Simulation summary

* YCaLiBr₆ (space group #163), Ca_Y defect: HSE (remark: further charges may be stable) (+/0) defect level above the top of the valence band 0.53 eV, (+/0) defect level below the bottom of the conduction band 4.69 eV, (0/−) defect level above the top of the valence band 0.62 eV, (0/−) defect level below the bottom of the conduction band 4.60 eV
* Ba2LaAg5S6 (space group C2/m), S vacancy, site 4i at 0.41 0 0.26: HSE (remark: further charges may be stable; From another starting structure this defect rearranged the whole cell, so a lower form exists, its energies are upper limits, and its levels may be wrong) (2+/0) defect level above the top of the valence band 0.87 eV, (2+/0) defect level below the bottom of the conduction band 1.38 eV
* Sr3SiO (space group Pnma), F on O's site: HSE (+/0) defect level above the top of the valence band 0.70 eV, (+/0) defect level below the bottom of the conduction band 0.00 eV
* GaN, Cd_Ga-v_Ga complex: HSE (remark: Cd_Ga–v_Ga(+2) can rearrange into a lower defect; the host may rearrange around Cd_Ga–v_Ga(+2); Cd_Ga–v_Ga(+1) can rearrange into a lower defect; the host may rearrange around Cd_Ga–v_Ga(+1); Cd_Ga–v_Ga can rearrange into a lower defect) (2+/+) defect level above the top of the valence band 0.50 eV, (2+/+) defect level below the bottom of the conduction band 2.70 eV